Simulation summary

Compound  Symmetry  Method  Result
MgNaH₃  Pnma  r2SCAN+rVV10  volume of the conventional unit cell 217.6 Å³; number of atoms in the cell 20
HgNb₃Ta₂  Cmmm  r2SCAN+rVV10  volume of the conventional unit cell (Z = 2) 216.6 Å³